Calculated properties

| Crystal | Space group | Case | Theory | Result |
|---|---|---|---|---|
| TiNiₓCu₁₋ₓSi (x = 0.25) | Pnma, No. 62 | random solid solution | DFT-r2SCAN | ΔE_mix 6.0 meV per atom; regular solution parameter Ω 0.097 eV per shared site; D_calc 5.70 g/cm3; relative volume of mixing ΔV_mix/V_Vegard 0.1 % |
| tetragonal LiZn₂SbSe₄ | I4̄2m, No. 121 | - | DFT-r2SCAN | D_calc 4.646 g/cm3; average distance from each atom to its closest neighbor 2.520 angstrom; unit-cell parameter a 5.810 angstrom; c-axis lattice parameter 12.19 angstrom; average distance from the Zn site to its 4 nearest neighbors 2.476 angstrom |